Calculated properties

[BEEF-vdW] MgCuZn2O4 (I-42m), at 6 GPa: volume per atom = 11.9 A^3/atom